Simulation summary

Task: estimate the DFT (r2SCAN) result for thiospinel MgCr2S4.
Answer: net magnetic moment 6.00 μB per formula unit

Q: What does DFT (r2SCAN) give for Cs2KYbF6 (space group Fm-3m)?
A: The total magnetic moment per formula unit is 1.0 μB.

Q: What does LAK give for RuIr4Co3 (space group P2) (remark: another spin order may be lower)?
A: The total magnetic moment is 9.70 μB/formula unit.

Task: estimate the BEEF-vdW result for SmRh2 (space group Fd-3m) (remark: 4f moments left out).
Answer: total spin moment 0.00 μB/formula unit

Q: What does DFT (r2SCAN) give for LaAgMgTeO6 (space group P21)?
A: The total spin moment per formula unit is 0.00 μB.

Task: estimate the DFT (PBEsol) result for W2VN3 (space group Immm) (remark: not the ground state).
Answer: magnetic moment 1.54 μB/formula unit

Q: What does DFT (r2SCAN) give for Fe2CoNiN (space group P4/mmm)?
A: The net magnetic moment is 7.8 μB/formula unit.

Q: What does DFT (r2SCAN) give for Cd5Mn2Fe8Ga6S28 (space group I-42m) (remark: the magnetic order is undecided)?
A: The total magnetic moment per formula unit is 10.00 Bohr magnetons.